Calculated properties

- Nb₂Ni₃Si (space group P4₃32, cubic): r²SCAN cell volume 309.8 Å³, number of formula units Z 4, volume per atom 12.91 Å³
- Al3GaPAs2Sb (space group Cm): MACE-MPA-0 (machine-learned potential) volume of the unit cell 384.6 Å³, number of formula units Z 2
- Ti₆O₁₁(OH)₂ (space group C2/m, monoclinic): r²SCAN cell volume (Z = 2) 508.2 Å³
- Hf2Ti2MoN5 (space group R3m): GGA-PBE unit cell volume (hexagonal axes) 316.8 Å³, number of atoms in the cell 30, volume per atom 10.56 Å³
- V₄W₃Mn (space group P4/mmm, tetragonal): r²SCAN unit-cell volume 110.2 Å³, number of atoms in the cell 8
- ScSeTe (space group P1̄, triclinic): SevenNet-l3i5 (machine-learned potential) cell volume (6 atoms) 160.7 Å³
- spinel CdIn2O4 (space group Fd-3m): HSE unit-cell volume 776.7 Å³, number of formula units Z 8
- Y₆GeTe₃Se₂ (space group C2/m, monoclinic): HISS unit cell volume 640.1 Å³, number of atoms in the cell 24, volume per atom 26.67 Å³
- ScBi₃Sb₂Te₉ (space group P3m1, trigonal): r²SCAN+D3(BJ) unit cell volume (15 atoms) 500.9 Å³
- PdPb₃Bi₂ (space group P4/nmm, tetragonal): optB86b-vdW conventional cell volume 331.8 Å³, number of atoms in the cell 12
- Zn₂AsBr (space group R3̄m, rhombohedral): r²SCAN volume of the conventional unit cell (hexagonal axes, 12 atoms) 246.0 Å³
- La₃NAs₂ (space group Immm, orthorhombic): HSE unit cell volume 307.8 Å³, number of atoms in the cell 12
- Pt₂PdAl (space group Fmmm, orthorhombic): MACE-MPA-0 (machine-learned potential) cell volume V 483.5 Å³, number of formula units Z 8
- GeBiGaSe₄ (space group I4̄m2, tetragonal): GGA-PBEsol unit cell volume 336.4 Å³, number of atoms in the cell 14
- Pb₂ScTaO₆ (space group P4/mmm, tetragonal): DFT-LDA cell volume 129.7 Å³, number of atoms in the cell 10
- ScCrWO₆ (space group P4₂nm, tetragonal): r²SCAN unit cell volume 198.4 Å³, number of formula units Z 2, volume per atom 11.02 Å³
- CmO2 (space group Fm-3m): r²SCAN unit-cell volume (12 atoms) 158.3 Å³, volume per atom 13.19 Å³
- Y₄Al₂O (space group I4/mmm, tetragonal): GGA-PBEsol volume of the unit cell 325.7 Å³, number of atoms in the cell 14
- Ag2SiF6 (space group C2/m): r²SCAN cell volume V (36 atoms) 468.0 Å³
- Lu₂PdAg (space group P4/mmm, tetragonal): r²SCAN+SOC cell volume (4 atoms) 83.89 Å³
- Ti3Pt2Au (space group P4/mmm): r²SCAN cell volume V 95.10 Å³, number of formula units Z 1
- Bi₂O₃ (space group Pa3̄, cubic): r²SCAN unit-cell volume (Z = 16) 1458 Å³
- Sn₃PbSi₄C₅Ge₃ (space group Pm, monoclinic): GGA-PBEsol unit-cell volume (16 atoms) 275.6 Å³
- FeNiB2 (space group Amm2): GGA-PBE unit cell volume 64.12 Å³, number of atoms in the cell 8, volume per atom 8.015 Å³